Computed values

Calculations on orthorhombic Cr₃C (010) grown on orthorhombic Cu₃Al (100) with r²SCAN+rVV10 yield a work of separation of 4.46 J/m², a shortest distance across of 2.40 Å and a contact potential of -0.51 eV.
Calculations on cubic Xe (111) grown on monoclinic BiVO₄ (010) with r²SCAN+rVV10 yield a work of separation of 0.202 J/m², a shortest distance across of 3.48 Å and an interface dipole of -0.278 eV.
With r²SCAN+rVV10, we obtain for rhombohedral LiRhO₂ (0001) grown on cubic GaP (110) a work of separation of 0.490 J/m², a shortest distance across of 2.49 Å and an interface dipole of -1.18 eV.
Calculations on I4/mcm Mo2B(001) on Pm-3m CuAu3(110), fit 3 with r²SCAN+rVV10 yield a work of separation of 3.77 J/m², a shortest distance across of 2.65 Å and a contact potential of -0.115 eV.